Calculated properties

With DFT-r2SCAN, we obtain for tetragonal Ta2YSi2C (P4/mmm, no. 123) a volume of the conventional unit cell (Z = 1) of 100.7 Å³.

With DFT-r2SCAN, we obtain for Y4IrIn (F-43m) a unit cell volume of 2564 Å³ and a number of atoms in the cell of 96.

With DFT-HSE06, we obtain for cubic Cd2PtZr (F-43m, no. 216) a unit-cell volume (Z = 4) of 301.3 Å³.

With rev-vdW-DF2, we obtain for tetragonal WO2I2 (I4/mmm, no. 139) a unit-cell volume (Z = 2) of 247.2 Å³.